Calculated properties

| Compound | Space group | Case | Method | Remark | Theoretical min. direct gap [eV] | expt. |
|---|---|---|---|---|---|---|
| Rb2LiIrCl6 | No. 87 | - | rMS-RPBEl | doubtful | 1.694 | - |
| C4H8N3O4As | No. 1 | - | HSE06+D3 | - | 4.787 | - |
| CuAuCdGeS3Te | No. 1 | at 1 GPa | optB88-vdW | doubtful: the gap is so narrow that the bands may be crossed or inverted | 0.057 | - |
| wurtzite BeTe | P63mc | - | rSCAN | - | 3.185 | BeTe (F-43m): smallest direct gap 4.1 eV (298 K) |
| ordered Hf0.75Zr0.25O2 | No. 38 | +1% biaxial strain in the (001) plane | HISS | - | 6.960 | - |
| InAl2As3 | No. 44 | -1.2% biaxial strain in the (001) plane | DFT-PBEsol | - | 1.057 | - |
| C10H5Cl2NO2 | No. 2 | at 1 GPa | HSE06+D3 | - | 3.853 | - |
| ScInCaSe3 | Cmcm | - | r2SCAN0 | - | 2.805 | - |